Computed values

MoPt2 (Cmcm) | r2SCAN meta-GGA | Re(ε) at 633 nm 19 | ε_2 at 633 nm 45
FeRh5Pt6 (Immm) | r2SCAN meta-GGA | free-carrier plasma frequency 3.28 eV | root-mean-square Fermi velocity 2.21 ×10⁵ m/s | ρλ 11.4 ×10⁻¹⁶ Ω m² | lowest Drude plasma frequency 2.83 eV | ħω_p (max) 3.53 eV | ρ_0λ along the best axis 10.3 ×10⁻¹⁶ Ω m²